First-principles data

With BLYP, we obtain for perovskite potassium trifluoromagnesate an ω_max(Γ) with LO-TO splitting of 508 cm^-1. In the lab, KI (Fm-3m) shows a zone-centre LO phonon of 139 cm⁻¹ (rock-salt, single crystal, from assignment of second-order Raman spectra). With PBE0, we obtain for NaCl-type potassium iodide an ω_max(Γ) with LO-TO splitting of 131 cm^-1 and a νLO(Γ) of 131 cm^-1. Calculations on cubic silicon diphosphate [Pa-3] with r2SCAN+rVV10 yield an ω_max(Γ) with LO-TO splitting of 1364 cm^-1.